Calculated properties

Crystal	Space group	Functional	Result
Sc₂GaN₃ (scandium gallium nitride)	P6₃/mmc, No. 194	PBE	volume of the conventional unit cell (12 atoms) 154.8 Å³
FePt₆Pd intermetallic	P4/mmm, No. 123	EAM (force field)	cell volume V 115.2 Å³; number of atoms in the cell 8
Cu₂TlAlOSe₃	P1, No. 1	PBEsol	cell volume V 159.9 Å³; number of atoms in the cell 8
TaVN	P4/nmm	PBEsol	cell volume V (Z = 2) 68.48 Å³